First-principles data

[r2SCAN+U] CuMn2AlO6 [Ibca]: cell volume = 779.2 Å³, number of atoms in the cell = 80
[PET-OMat-S (machine-learned potential)] Sr₂Ni₄GaGe [P2₁/m]: cell volume = 311.8 Å³, number of formula units Z = 2, volume per atom = 19.49 Å³